- Pb4SSe2Te [P2/m]: PET-OMat-S (machine-learned potential) softest optical mode frequency at q = 0 (negative if unstable) -46.16 cm^-1
- NaCaIrH6 [F-43m]: MACE-MPA-0 (machine-learned potential) softest optical mode frequency at q = 0 (negative if unstable) 140.5 cm^-1
- MgNb2Ni3 [P4/mmm], under biaxial strain of +1.6% in the (001) plane, other dimensions fixed: PET-OMAD-S (machine-learned potential) softest optical mode frequency at q = 0 (negative if unstable) 82.59 cm^-1
- SnPb3STeSe2 [Pmm2], +1% uniaxial strain along [100]: DFT-PBEsol softest optical mode frequency at q = 0 (negative if unstable) 26.03 cm^-1
- LaHf2Zn3In6 [C2/m]: MACE-MPA-0 (machine-learned potential) softest optical mode frequency at q = 0 (negative if unstable) 44.89 cm^-1
- MgZn5S3Se3 [P3m1]: MACE-MPA-0 (machine-learned potential) softest optical mode frequency at q = 0 (negative if unstable) 29.99 cm^-1
- MgHg6Te7 [R3m], uniaxial ε_[0001] = +1.6%, ε⊥ = 0: DFT-r2SCAN softest optical mode frequency at q = 0 (negative if unstable) 13.26 cm^-1
- ZnSnTeO6 [P312], on the lattice of CdSnTeO6: DFT-PBEsol softest optical mode frequency at q = 0 (negative if unstable) -37.33 cm^-1